[r2SCAN] TiNiPt2 (space group P4/mmm): resistivity times mean free path along worst axis = 50.1 ×10⁻¹⁶ Ω m²
[r²SCAN+rVV10] CoF2 (101)/TiO2 (101) (P4_2/mnm) junction: work of separation = 2.27 J/m², shortest distance across = 2.02 Å, interface dipole = 0.401 eV
[r2SCAN] Ti2VB4 (space group Immm): states at the Fermi level per eV per atom of its element (Ti 3d) = 0.63, states at the Fermi level per eV per atom of its element (V 3d) = 0.90, states at the Fermi level per eV per atom of its element (B 2p) = 0.061
[HSE06] YSc3S6 (space group P2_1/m): calculated least direct gap = 1.56 eV, calculated band gap with spin-orbit coupling = 1.56 eV
[r2SCAN] Sr2AgSi2 (space group C2/m): states at the Fermi level = 0.47 per eV per atom
[r2SCAN] Ag2InAlO4 (space group P-3m1): distance to the next valence band = 0.00 eV
[r²SCANh] BaSrZr2S6 (space group Pmc2_1): calculated least direct gap = 2.02 eV, calculated band gap with spin-orbit coupling = 1.97 eV, density = 4.08 g/cm³, energy above competing phases = 11 meV/atom
[r2SCAN] HfNbZn6 (space group P4/mmm): states at Fermi level with spin-orbit coupling = 0.44 per eV per atom, cohesive energy with spin-orbit coupling = 2.86 eV/atom
[r²SCAN-L] MgScPdNi (space group F-43m): volume = 15.9 Å³ per atom
[r2SCAN] Ta4Nb3Cr (space group P4/mmm): nearest neighbours (Ta–Cr) = 2.73 Å, nearest neighbours (Ta–Nb) = 2.83 Å
[G₀W₀@HSE06] TlAgF4 (space group R-3m): least direct gap by G0W0 from HSE06 = 3.24 eV, excess of the least direct gap over the band gap by G0W0 from HSE06 = 0.00 eV
[r2SCAN] SrPd2ZnAl (space group I-4m2): volume = 20.0 Å³ per atom
[r2SCAN] tetragonal SrTiO3, interstitial nitrogen diffusion, q=+3: migration barrier (within the (0 0 1) plane) = 0.32 eV, upper bound on the migration barrier (in all three dimensions) = 0.35 eV
[r2SCAN] BaCu2CoSe4 (space group Ama2): highest phonon frequency = 275 cm-1, mean phonon frequency = 136 cm-1, Debye temperature of the mean phonon frequency = 261 K, widest phonon gap = 13 cm-1, zero point energy = 25.3 meV/atom, isochoric specific heat at 298 K = 0.299 J/(g K)
[r²SCAN+U] Ba2MnF7 (space group Immm): magnetic moment = 0.00 μB per atom
[r²SCAN+U] SrMn4Cm3O12 (space group Pm): net moment = 6 μB per formula unit, magnetisation = 0.30 T, spin polarisation at Fermi level = -100 %
[r²SCAN+rVV10] LaAtBr (space group Cmcm): field gradient Vzz (La) = 5.57 ×10²¹ V/m², field gradient's asymmetry (La) = 0.11, quadrupole coupling size (La) = 27.7 MHz, highest NQR line (La) = 5.94 MHz, field gradient Vzz (At) = 2.05 ×10²¹ V/m², field gradient's asymmetry (At) = 0.09
[r2SCAN] La5IrIn (space group P4/mmm): formation energy = -0.47 eV per atom
[HSE06] NaCuCdS2 (space group P3m1): calculated smallest direct gap = 1.226 eV
[r²SCAN shifted to the HSE06 gap + SOC] Ac3O4At (space group P4/mmm): onset of direct absorption at 1 per μm = 3.19 eV, calculated onset above band gap = 0.02 eV, onset of direct absorption at 10 per μm = 4.43 eV, direct absorption at 589 nm = 0.00 per μm, efficiency of an ideal solar cell 0.5 μm thick by direct absorption = 2.7 %
[r²SCAN+D3(BJ)] Fr2MoCl6 (space group Fm-3m), neutral chlorine vacancy, cell size N_atoms = 36: spin polarisation near the Fermi level = 100 %, net spin moment of the cell = 9 μB, largest spin moment on one atom = 1.892 μB
[r2SCAN] HfZr2NbN (space group P4/mmm): states at the Fermi level = 0.56 per eV per atom
[r2SCAN] alpha-Mg2V2O7 (space group P2_1/c): energy above hull = 0.0 meV/atom, cohesive energy = 5.75 eV/atom, density = 3.39 g/cm³; vs experiment: Mg2V2O7 (triclinic, P-1): density 3.26 g/cm³ (calculated from unit cell, X-ray)
[r2SCAN] LaPtC2 (space group Amm2): calculated band gap = 0.00 eV